| Compound | Symmetry | Theory | Result |
|---|---|---|---|
| cubic GaGe | No. 216 | optB86b-vdW | unit cell volume (8 atoms) 189.1 Å³; volume per atom 23.64 Å³ |
| BaC2 | P6/mmm | GGA-PBEsol | unit cell volume (3 atoms) 35.80 Å³ |